First-principles data

Sr2Ca5Sn3N2 (Cmmm) / r2SCAN meta-GGA / avg. Bader charge (Sr): 1.32 e / avg. Bader charge (Ca): 1.35 e / avg. Bader charge (Sn): -1.77 e / avg. Bader charge (N): -2.04 e
AgNi2Te3 (P-3m1) / r2SCAN meta-GGA / avg. Bader charge (Ag): 0.18 e / avg. Bader charge (Ni): 0.05 e / avg. Bader charge (Te): -0.09 e
Ni2AuIn (I-4m2) / r2SCAN meta-GGA / avg. Bader charge (Ni): 0.00 e / avg. Bader charge (Au): -0.71 e / avg. Bader charge (In): 0.72 e
NbAlB4 (P6/mmm) / r2SCAN meta-GGA / avg. Bader charge (Nb): 1.31 e / avg. Bader charge (Al): 2.35 e / avg. Bader charge (B): -0.92 e
LiEu3SiO4Cl3 (Pmna) / r2SCAN meta-GGA / avg. Bader charge (Li): 0.91 e / avg. Bader charge (Eu): 1.61 e / avg. Bader charge (Si): 3.29 e / avg. Bader charge (O): -1.62 e / avg. Bader charge (Cl): -0.84 e
Cs2Zn3GeAs4 (C222) / r²SCAN+rVV10 / avg. Bader charge (Cs): 0.75 e / avg. Bader charge (Zn): 0.55 e / avg. Bader charge (Ge): 0.46 e / avg. Bader charge (As): -0.90 e
Cs3U3NpS8 (R-3m) / r²SCAN+rVV10 / avg. Bader charge (Cs): 0.80 e / avg. Bader charge (U): 1.99 e / avg. Bader charge (Np): 1.88 e / avg. Bader charge (S): -1.28 e
CaYAgTeSe2 (Cmcm) / r²SCAN+rVV10 / avg. Bader charge (Ag): -0.02 e / avg. Bader charge (Ca): 1.52 e / avg. Bader charge (Y): 1.93 e / avg. Bader charge (Te): -1.02 e / avg. Bader charge (Se): -1.20 e
ReIr (P-6m2) / r2SCAN meta-GGA / avg. Bader charge (Re): 0.40 e / avg. Bader charge (Ir): -0.40 e
Ca5In2Bi6 (Pbam) / r²SCAN+rVV10 / avg. Bader charge (Ca): 1.39 e / avg. Bader charge (In): 0.12 e / avg. Bader charge (Bi): -1.20 e
Na2HgTe2 (Ibam) / r²SCAN+rVV10 / avg. Bader charge (Na): 0.85 e / avg. Bader charge (Hg): 0.04 e / avg. Bader charge (Te): -0.87 e
MgCuAl3 (P21/m) / r2SCAN meta-GGA / avg. Bader charge (Mg): 1.50 e / avg. Bader charge (Cu): -2.21 e / avg. Bader charge (Al): 0.23 e
Sr2Ag4Ga3Sn (P-4m2) / r2SCAN meta-GGA / avg. Bader charge (Sr): 1.42 e / avg. Bader charge (Ag): -0.62 e / avg. Bader charge (Ga): -0.08 e / avg. Bader charge (Sn): -0.11 e
Zr4ZnAlN2 (P-6m2) / r2SCAN meta-GGA / avg. Bader charge (Zr): 1.51 e / avg. Bader charge (Zn): -1.15 e / avg. Bader charge (Al): -0.96 e / avg. Bader charge (N): -1.96 e
AlCr3VSe8 (R3m) / r2SCAN meta-GGA / avg. Bader charge (Al): 2.20 e / avg. Bader charge (Cr): 1.25 e / avg. Bader charge (V): 1.42 e / avg. Bader charge (Se): -0.92 e
LaScAgIn (F-43m) / r2SCAN meta-GGA / avg. Bader charge (La): 1.30 e / avg. Bader charge (Sc): 1.42 e / avg. Bader charge (Ag): -1.17 e / avg. Bader charge (In): -1.56 e
La13Gd3O24 (P1) / r2SCAN meta-GGA / avg. Bader charge (La): 2.10 e / avg. Bader charge (Gd): 2.12 e / avg. Bader charge (O): -1.40 e
CsBiMgSe3 (P21/m) / r²SCAN+rVV10 / avg. Bader charge (Cs): 0.81 e / avg. Bader charge (Bi): 1.15 e / avg. Bader charge (Mg): 1.64 e / avg. Bader charge (Se): -1.20 e
Ca(VO)2(PO4)2 (Fdd2) / r²SCAN+U / avg. Bader charge (Ca): 1.69 e / avg. Bader charge (V): 2.22 e / avg. Bader charge (P): 3.89 e / avg. Bader charge (O): -1.39 e
CsCl4 (P21/c) / r²SCAN+rVV10 / avg. Bader charge (Cs): 0.88 e / avg. Bader charge (Cl): -0.22 e
LaPd2SiP (I4mm) / r2SCAN meta-GGA / avg. Bader charge (La): 1.61 e / avg. Bader charge (Pd): -0.51 e / avg. Bader charge (Si): 0.49 e / avg. Bader charge (P): -1.07 e
BaRuZn2Ge (P4/mmm) / r2SCAN meta-GGA / avg. Bader charge (Ba): 1.26 e / avg. Bader charge (Ru): -0.86 e / avg. Bader charge (Zn): -0.03 e / avg. Bader charge (Ge): -0.34 e
NiInTiSe3 (P21/m) / r2SCAN meta-GGA / avg. Bader charge (Ni): 0.23 e / avg. Bader charge (In): 0.73 e / avg. Bader charge (Ti): 1.65 e / avg. Bader charge (Se): -0.87 e
Fe2Rh (Cmcm) / r2SCAN meta-GGA / avg. Bader charge (Fe): 0.36 e / avg. Bader charge (Rh): -0.72 e
Li4MnHfO6 (C2) / r²SCAN+U / avg. Bader charge (Li): 0.90 e / avg. Bader charge (Mn): 1.96 e / avg. Bader charge (Hf): 2.64 e / avg. Bader charge (O): -1.37 e
SrNi2Rh (Pmmn) / r2SCAN meta-GGA / avg. Bader charge (Sr): 1.37 e / avg. Bader charge (Ni): -0.30 e / avg. Bader charge (Rh): -0.78 e
Y2Ta2C3 (C2/m) / r2SCAN meta-GGA / avg. Bader charge (Y): 1.73 e / avg. Bader charge (Ta): 1.31 e / avg. Bader charge (C): -2.03 e
K3Na(SO3)2 (P-3m1) / r2SCAN meta-GGA / avg. Bader charge (K): 0.86 e / avg. Bader charge (Na): 0.90 e / avg. Bader charge (S): 2.56 e / avg. Bader charge (O): -1.43 e
K6Co2O5 (P42/mnm) / r²SCAN+U / avg. Bader charge (K): 0.80 e / avg. Bader charge (Co): 1.01 e / avg. Bader charge (O): -1.37 e
AgScCr2O7 (C2) / r²SCAN+U / avg. Bader charge (Ag): 0.80 e / avg. Bader charge (Sc): 2.16 e / avg. Bader charge (Cr): 2.13 e / avg. Bader charge (O): -1.03 e
LiRh (P-6m2) / r2SCAN meta-GGA / avg. Bader charge (Li): 0.84 e / avg. Bader charge (Rh): -0.84 e
TaFeCoGa (F-43m) / r2SCAN meta-GGA / avg. Bader charge (Ta): 1.03 e / avg. Bader charge (Fe): -0.46 e / avg. Bader charge (Co): -0.57 e / avg. Bader charge (Ga): 0.00 e